Simulation summary

TiMnCo2Ir2In2 (P-4m2) | r2SCAN (remark: metallic, and in good metals electrons carry most of the heat) | bulk/shear modulus ratio 2.54 | speed of sound (longitudinal) 4.75 km s⁻¹ | speed of sound (transverse waves) 2.41 km s⁻¹ | Debye-averaged speed of sound 2.70 km s⁻¹ | θ_Debye 327 K | κ_L,min 0.88 W/m-K
C6H4N2O7 (P21) | r2SCAN+rVV10 | bulk/shear modulus ratio 2.21 | speed of sound (longitudinal) 4.09 km s⁻¹ | speed of sound (transverse waves) 2.17 km s⁻¹ | Debye-averaged speed of sound 2.43 km s⁻¹ | θ_Debye 345 K | κ_L,min 1.1 W/m-K
gadolinium platinum antimonide GdPtSb (F-43m) | r2SCAN | bulk/shear modulus ratio 2.15 | speed of sound (longitudinal) 3.96 km s⁻¹ | speed of sound (transverse waves) 2.12 km s⁻¹ | Debye-averaged speed of sound 2.37 km s⁻¹ | θ_Debye 243 K | κ_L,min 0.54 W/m-K
intermetallic CoNi (Pmmn) | r2SCAN (remark: metallic, and in good metals electrons carry most of the heat) | bulk/shear modulus ratio 2.36 | speed of sound (longitudinal) 6.19 km s⁻¹ | Debye-averaged speed of sound 3.60 km s⁻¹ | κ_L,min 1.5 W/m-K
C16H12CoN8 (P-1) | r2SCAN+rVV10 | bulk/shear modulus ratio 3.01 | speed of sound (longitudinal) 4.25 km s⁻¹ | speed of sound (transverse waves) 2.04 km s⁻¹ | Debye-averaged speed of sound 2.30 km s⁻¹ | θ_Debye 312 K | κ_L,min 0.97 W/m-K
C8HCsN4O2 (P-1) | r2SCAN+rVV10 | bulk/shear modulus ratio 3.09 | speed of sound (longitudinal) 3.19 km s⁻¹ | speed of sound (transverse waves) 1.52 km s⁻¹ | Debye-averaged speed of sound 1.71 km s⁻¹ | θ_Debye 210 K | κ_L,min 0.59 W/m-K
hafnium indium carbide Hf5In2C3 (R-3m) | r2SCAN (remark: metallic, and in good metals electrons carry most of the heat) | bulk/shear modulus ratio 1.36 | speed of sound (longitudinal) 5.08 km s⁻¹ | speed of sound (transverse waves) 3.10 km s⁻¹ | Debye-averaged speed of sound 3.42 km s⁻¹ | θ_Debye 400 K | κ_L,min 0.97 W/m-K
Zr15N16 (P-1) | r2SCAN (remark: metallic, and in good metals electrons carry most of the heat) | bulk/shear modulus ratio 1.58 | speed of sound (longitudinal) 8.12 km s⁻¹ | speed of sound (transverse waves) 4.75 km s⁻¹ | Debye-averaged speed of sound 5.27 km s⁻¹ | θ_Debye 679 K | κ_L,min 1.8 W/m-K
SrNi9P5 (P63/mmc) | r2SCAN (remark: metallic, and in good metals electrons carry most of the heat) | bulk/shear modulus ratio 2.41 | speed of sound (longitudinal) 6.35 km s⁻¹ | speed of sound (transverse waves) 3.28 km s⁻¹ | Debye-averaged speed of sound 3.67 km s⁻¹ | θ_Debye 467 K | κ_L,min 1.3 W/m-K
Co2Fe3Nb(PO4)6 (R3) | r2SCAN+U | bulk/shear modulus ratio 2.49 | speed of sound (longitudinal) 7.74 km s⁻¹ | speed of sound (transverse waves) 3.96 km s⁻¹ | Debye-averaged speed of sound 4.43 km s⁻¹ | θ_Debye 573 K | κ_L,min 1.6 W/m-K
intermetallic Mg2ZrIn4Sn (I4/mmm) | r2SCAN (remark: metallic, and in good metals electrons carry most of the heat) | bulk/shear modulus ratio 2.59 | speed of sound (longitudinal) 3.84 km s⁻¹ | speed of sound (transverse waves) 1.94 km s⁻¹ | Debye-averaged speed of sound 2.17 km s⁻¹ | θ_Debye 227 K | κ_L,min 0.53 W/m-K
intermetallic PdZn3 (I4/mmm) | r2SCAN (remark: metallic, and in good metals electrons carry most of the heat) | bulk/shear modulus ratio 3.39 | speed of sound (longitudinal) 4.51 km s⁻¹ | speed of sound (transverse waves) 2.07 km s⁻¹ | Debye-averaged speed of sound 2.34 km s⁻¹ | θ_Debye 290 K | κ_L,min 0.83 W/m-K
intermetallic Ca2PtZn5 (Cmcm) | r2SCAN (remark: metallic, and in good metals electrons carry most of the heat) | bulk/shear modulus ratio 3.13 | speed of sound (longitudinal) 3.82 km s⁻¹ | speed of sound (transverse waves) 1.81 km s⁻¹ | Debye-averaged speed of sound 2.04 km s⁻¹ | θ_Debye 227 K | κ_L,min 0.58 W/m-K
Sr2F5 (Ibam) | r2SCAN (remark: metallic, and in good metals electrons carry most of the heat) | bulk/shear modulus ratio 1.95 | speed of sound (longitudinal) 5.25 km s⁻¹ | speed of sound (transverse waves) 2.90 km s⁻¹ | Debye-averaged speed of sound 3.23 km s⁻¹ | θ_Debye 399 K | κ_L,min 1.1 W/m-K
MnGa2Se4 (I-42m) | r2SCAN | bulk/shear modulus ratio 1.97 | speed of sound (longitudinal) 3.79 km s⁻¹ | speed of sound (transverse waves) 2.08 km s⁻¹ | Debye-averaged speed of sound 2.32 km s⁻¹ | θ_Debye 237 K | κ_L,min 0.52 W/m-K
Y(HSO4)3·H2O (P-1) | r2SCAN | bulk/shear modulus ratio 1.30 | speed of sound (longitudinal) 4.43 km s⁻¹ | speed of sound (transverse waves) 2.73 km s⁻¹ | Debye-averaged speed of sound 3.01 km s⁻¹ | θ_Debye 400 K | κ_L,min 1.1 W/m-K